- amorphous Hf16.67Si16.67O66.67, C_Si center, arithmetic mean over sites: DFT-HSE06 (remark: this method missed its lab check; a learned potential made the glass) vertical level above valence band (charge -2 to -1) 1.38 eV, vertical level below conduction band (charge -2 to -1) 4.58 eV
- amorphous La18.18Si18.18O63.64, Ta_La center, arithmetic mean over sites: DFT-HSE06 (remark: this method missed its lab check; a learned potential made the glass; only 3 of 6 sites gave a value) vertical level above valence band (charge +1 to 0) 5.78 eV, vertical level below conduction band (charge +1 to 0) 0.02 eV, vertical level above valence band (charge 0 to -1) 6.09 eV, vertical level below conduction band (charge 0 to -1) -0.16 eV
- amorphous Ta2O5, Si on Ta's site, mean over sites: DFT-HSE06 (remark: this method missed its lab check; a learned potential made the glass; only 3 of 6 sites gave a value) vertical level above valence band (charge 0 to -1) 3.04 eV, vertical level below conduction band (charge 0 to -1) 1.80 eV, vertical level above valence band (charge -3 to -2) 2.08 eV, vertical level below conduction band (charge -3 to -2) 2.86 eV
- amorphous La18.18Hf18.18O63.64, Cu_i center, arithmetic mean over sites: DFT-HSE06 (remark: this method missed its lab check; a learned potential made the glass) vertical level above valence band (charge +3 to +2) 1.84 eV, vertical level below conduction band (charge +3 to +2) 3.50 eV, vertical level above valence band (charge +2 to +1) 3.56 eV, vertical level below conduction band (charge +2 to +1) 1.77 eV, vertical level above valence band (charge +1 to +2) 0.17 eV, vertical level below conduction band (charge +1 to +2) 5.16 eV
- amorphous La20Al20O60, Ti_i center, arithmetic mean over sites: DFT-HSE06 (remark: this method missed its lab check; a learned potential made the glass; only 1 of 6 sites gave a value) vertical level above valence band (charge +3 to +2) 4.52 eV, vertical level below conduction band (charge +3 to +2) 0.78 eV, vertical level above valence band (charge +2 to +1) 5.22 eV, vertical level below conduction band (charge +2 to +1) 0.07 eV
- amorphous Zr16.67Si16.67O66.67, Ti_Zr center, arithmetic mean over sites: DFT-HSE06 (remark: this method missed its lab check; a learned potential made the glass; only 1 of 6 sites gave a value) vertical level above valence band (charge 0 to +1) -0.39 eV, vertical level below conduction band (charge 0 to +1) 5.89 eV, vertical level above valence band (charge -2 to -1) 4.14 eV, vertical level below conduction band (charge -2 to -1) 1.36 eV
- amorphous Y40O60, H_O center, arithmetic mean over sites: DFT-HSE06 (remark: this method missed its lab check; a learned potential made the glass; only 2 of 6 sites gave a value) vertical level above valence band (charge +1 to 0) 5.51 eV, vertical level below conduction band (charge +1 to 0) -0.26 eV, vertical level above valence band (charge 0 to -1) 5.21 eV, vertical level below conduction band (charge 0 to -1) -0.08 eV
- amorphous Ge20As30Se50, electrons trapped by the film itself, arithmetic mean over sites: DFT-HSE06 (remark: this method missed its lab check; a learned potential made the glass) vertical level above valence band (charge -1 to 0) 0.57 eV, vertical level below conduction band (charge -1 to 0) 1.13 eV
- In₀.₁₄₂₉Ga₀.₁₄₂₉Zn₀.₁₄₂₉O₀.₅₇₁₄ glass, interstitial Cu atom, avg. over sites: DFT-HSE06 (remark: this method missed its lab check; a learned potential made the glass; only 2 of 6 sites gave a value) vertical level above valence band (charge +2 to +3) -0.74 eV, vertical level below conduction band (charge +2 to +3) 3.44 eV, vertical level above valence band (charge +2 to +1) 3.11 eV, vertical level below conduction band (charge +2 to +1) -0.37 eV
- amorphous Zr33.33O66.67, Ti_Zr center, arithmetic mean over sites: DFT-HSE06 (remark: this method missed its lab check; a learned potential made the glass) vertical level above valence band (charge +1 to 0) 2.58 eV, vertical level below conduction band (charge +1 to 0) 2.70 eV, vertical level above valence band (charge 0 to -1) 4.91 eV, vertical level below conduction band (charge 0 to -1) 0.30 eV, vertical level above valence band (charge -1 to 0) 2.37 eV, vertical level below conduction band (charge -1 to 0) 2.84 eV
- amorphous Zn20Sn20O60, Cl_i center, arithmetic mean over sites: DFT-HSE06 (remark: this method missed its lab check; a learned potential made the glass; only 2 of 6 sites gave a value) vertical level above valence band (charge 0 to +1) -0.15 eV, vertical level below conduction band (charge 0 to +1) 2.60 eV, vertical level above valence band (charge -1 to 0) 0.09 eV, vertical level below conduction band (charge -1 to 0) 2.49 eV
- amorphous Si42.86N57.14, Y_Si center, arithmetic mean over sites: DFT-HSE06 (remark: this method missed its lab check in oxides; a learned potential made the glass; only 3 of 6 sites gave a value) vertical level above valence band (charge 0 to -1) 1.81 eV, vertical level below conduction band (charge 0 to -1) 2.42 eV
- amorphous Hf33.33O66.67, Ru_i center, arithmetic mean over sites: DFT-HSE06 (remark: this method missed its lab check; a learned potential made the glass) vertical level above valence band (charge +2 to +3) 0.87 eV, vertical level below conduction band (charge +2 to +3) 4.75 eV, vertical level above valence band (charge +2 to +1) 4.58 eV, vertical level below conduction band (charge +2 to +1) 1.04 eV, vertical level above valence band (charge +1 to +2) 1.86 eV, vertical level below conduction band (charge +1 to +2) 3.76 eV
- amorphous Si33.33O66.67, Ag_Si center, arithmetic mean over sites: DFT-HSE06 (remark: this method missed its lab check; a learned potential made the glass; HSE06 spreads holes too much in silica) vertical level above valence band (charge -1 to 0) 1.13 eV, vertical level below conduction band (charge -1 to 0) 6.36 eV, vertical level above valence band (charge -1 to -2) 6.17 eV, vertical level below conduction band (charge -1 to -2) 1.32 eV
- amorphous Ga40O60, O_i center, arithmetic mean over sites: DFT-HSE06 (remark: this method missed its lab check; a learned potential made the glass; only 1 of 6 sites gave a value) vertical level above valence band (charge -1 to 0) -0.12 eV, vertical level below conduction band (charge -1 to 0) 3.84 eV
- amorphous MgAl2O4, interstitial Cl, mean over sites: DFT-HSE06 (remark: this method missed its lab check; a learned potential made the glass; only 1 of 6 sites gave a value) vertical level above valence band (charge 0 to +1) -0.64 eV, vertical level below conduction band (charge 0 to +1) 5.99 eV
- amorphous Al40O60, Si_Al center, arithmetic mean over sites: DFT-HSE06 (remark: this method missed its lab check; a learned potential made the glass) vertical level above valence band (charge 0 to +1) 2.71 eV, vertical level below conduction band (charge 0 to +1) 2.73 eV, vertical level above valence band (charge -1 to 0) 1.38 eV, vertical level below conduction band (charge -1 to 0) 4.08 eV
- amorphous Nb28.57O71.43, Pb_Nb center, arithmetic mean over sites: DFT-HSE06 (remark: this method missed its lab check; a learned potential made the glass) vertical level above valence band (charge -2 to -3) 3.48 eV, vertical level below conduction band (charge -2 to -3) 0.85 eV, vertical level above valence band (charge -3 to -2) 0.95 eV, vertical level below conduction band (charge -3 to -2) 3.38 eV
- amorphous Hf18.18Si18.18O45.45N18.18, B_Si center, arithmetic mean over sites: DFT-HSE06 (remark: this method missed its lab check in oxides; a learned potential made the glass) vertical level above valence band (charge 0 to -1) 2.27 eV, vertical level below conduction band (charge 0 to -1) 2.13 eV